Calculated properties

GeSi5 (Imm2, No. 44) by GFN1-xTB (tight binding) => unit-cell volume 268.5 Å³, number of formula units Z 2
V4N3 (I4/mmm, No. 139) by PET-MAD-S 1.6 (machine-learned potential) => unit cell volume 130.6 Å³, number of formula units Z 2